Computed values

Formula & Symmetry & Theory & θ_D from elastic constants [K] \\
\hline
HgLi₂SSe₃Si & Cm & PBEsol & 212.5 \\
ZnHfF6 & P-31c & LDA & 316.8 \\
strontium tin sulfide SrSnS₂ & Pmc2₁ & PET-OMAD-S (machine-learned potential) & 246.2 \\